Calculated properties

| Compound | Symmetry | Theory | Enthalpy of formation [eV per atom] |
|---|---|---|---|
| CrB-type YGe | No. 63 | r²SCAN | -0.98 |